DFT-PBEsol gives TaCo2 in Fd-3m a cell volume V (24 atoms) of 292.5 Å³. DFT-PBEsol predicts that TiCu5 in Cmmm has a cell volume V (Z = 2) of 146.1 Å³. DFT-PBEsol predicts that PbGeSi in P-3m1 has a unit cell volume (Z = 2) of 155.3 Å³. PET-OMAD-S (machine-learned potential) gives Ga3Al2PSb4 in Imm2 a conventional cell volume (20 atoms) of 536.9 Å³. r2SCAN+rVV10 predicts that KPbSb in P63mc has a conventional cell volume of 223.6 Å³, a number of formula units Z of 2 and a volume per atom of 37.26 Å³. SCAN predicts that Sr2GaGe in Amm2 has a unit-cell volume of 237.3 Å³ and a number of formula units Z of 2. mBEEF gives RbMg3ZnPAs2 in Pmm2 a conventional cell volume (Z = 1) of 196.7 Å³. DFT-r2SCAN predicts that MgZrZn in P4/nmm has a volume of the conventional unit cell of 117.0 Å³ and a number of atoms in the cell of 6. r2SCAN+rVV10 gives MgYGaSn in Pmmm a unit cell volume (Z = 1) of 88.54 Å³ and a volume per atom of 22.13 Å³. DFT-HSE06 predicts that Pb5SSe4 in C2/m has a volume of the unit cell (20 atoms) of 576.1 Å³ and a volume per atom of 28.80 Å³. r2SCAN+rVV10 predicts that LiSr2Zn2As3 in P63/mmc has a volume of the unit cell (Z = 2) of 360.3 Å³. DFT-PBEsol gives SrPbCu4O6 in C2/m (remark: doubtful: it relaxed to a cell whose proportions differ from the given one's by over 8%) a unit cell volume of 318.9 Å³ and a number of formula units Z of 2.